Computed values

[rSCAN] TcLiF6 (space group Fm-3m): conventional cell volume (32 atoms) = 451.8 Å³
[MACE-MPA-0 (machine-learned potential)] Ti3Ru4Ir2Al3 (space group P-3m1): conventional cell volume = 171.1 Å³, number of atoms in the cell = 12
[TM] NbZrCN (space group R3m): conventional cell volume (hexagonal axes) = 139.6 Å³, number of formula units Z = 3
[DFT (PBEsol)] Pd9MnNb2 (space group P4/mmm): conventional cell volume = 177.8 Å³, number of atoms in the cell = 12
[PET-OMat-S (machine-learned potential)] NiAl3Ba2Ge4 (space group C222): conventional cell volume = 454.5 Å³, number of atoms in the cell = 20, volume per atom = 22.72 Å³
[DFT-LDA] gamma-CaSO4 (space group P6222): conventional cell volume (Z = 3) = 250.8 Å³
[r2SCAN meta-GGA] RhNaGeO4 (space group P21/m): conventional cell volume = 338.8 Å³, number of formula units Z = 4
[rMS-RPBEl] ordered Ga0.5Al0.5Ni (space group Fm-3m): conventional cell volume = 191.7 Å³, number of atoms in the cell = 16
[r2SCAN meta-GGA] K7LiO4 (space group P-43m): conventional cell volume = 241.0 Å³, number of formula units Z = 1
[r2SCAN meta-GGA] NiCo2Fe (space group I4/mmm): conventional cell volume = 87.60 Å³, number of atoms in the cell = 8, volume per atom = 10.95 Å³
[PBE+D3(BJ)] PtHfSe3Te (space group Pm): conventional cell volume = 281.5 Å³, number of formula units Z = 2, volume per atom = 23.46 Å³
[r2SCAN meta-GGA] LiAg2AsTeSe3 (space group P1): conventional cell volume = 208.9 Å³, number of formula units Z = 1
[PET-MAD-S 1.6+D3(BJ) (machine-learned potential)] Sb2STeI2 (space group Pmn21): conventional cell volume (12 atoms) = 395.1 Å³, volume per atom = 32.92 Å³
[PET-MAD-S 1.6 (machine-learned potential)] In4TlI4Br (space group Immm): conventional cell volume = 817.7 Å³, number of atoms in the cell = 20
[DFT-LDA] Y2S2Te (space group Immm): conventional cell volume = 280.8 Å³, number of formula units Z = 2, volume per atom = 28.08 Å³
[r2SCAN meta-GGA] MnB2 (space group P6/mmm) (remark: not the ground state; doubtful): conventional cell volume (Z = 1) = 23.89 Å³, volume per atom = 7.965 Å³
[vdW-DF2] Heusler AlPd2Sc (space group Fm-3m): conventional cell volume = 281.4 Å³, number of atoms in the cell = 16
[optB88-vdW] RhTlRb2F6 (space group Fm-3m): conventional cell volume (Z = 4) = 759.6 Å³
[r2SCAN meta-GGA] CuNi4La2Si3 (space group P-4m2): conventional cell volume = 160.8 Å³, number of atoms in the cell = 10
[r2SCAN meta-GGA] Al5P2As3 (space group I-4m2): conventional cell volume = 437.5 Å³, number of formula units Z = 2
[r²SCAN+D3(BJ)+SOC] RuTiGe (space group P63/mmc): conventional cell volume (Z = 2) = 85.51 Å³
[DFT-LDA] L12 FeNi3: conventional cell volume = 41.03 Å³, number of formula units Z = 1
[DFT-LDA] PbPtCa2 (space group P4/mmm): conventional cell volume (4 atoms) = 93.56 Å³, volume per atom = 23.39 Å³
[SCAN] PbBaTe2 (space group P4/mmm): conventional cell volume (4 atoms) = 157.6 Å³
[PET-OMAD-S (machine-learned potential)] TiWTaC3 (space group R3): conventional cell volume (hexagonal axes) = 191.5 Å³, number of formula units Z = 3
[r²SCANh] BeCuO2 (space group P42/mmc): conventional cell volume = 69.04 Å³, number of atoms in the cell = 8
[DFT (PBEsol)] Zn2AuRhPt2 (space group I4/mmm): conventional cell volume = 345.1 Å³, number of formula units Z = 4, volume per atom = 14.38 Å³
[DFT (PBEsol)] Co2FeMn3 (space group P4/mmm): conventional cell volume = 65.62 Å³, number of formula units Z = 1
[r²SCAN+rVV10] InScK2Se4 (space group P2/m): conventional cell volume = 212.2 Å³, number of atoms in the cell = 8
[r²SCAN+U] TiNiCsOF5 (space group Imma): conventional cell volume (Z = 4) = 549.4 Å³
[rMS-RPBEl] Ga4ZnSr (space group P6/mmm): conventional cell volume = 126.3 Å³, number of formula units Z = 1
[PET-OMat-S (machine-learned potential)] Pb3Si3P8 (space group P-6): conventional cell volume (Z = 1) = 376.0 Å³, volume per atom = 26.86 Å³